We ran r2SCAN meta-GGA on calcium rhodium indium arsenide (Ca₂Rh₄InAs₃) [No. 115] and found that its In NQCC (absolute value) is 223 MHz and its highest-frequency In NQR line is 37.2 MHz.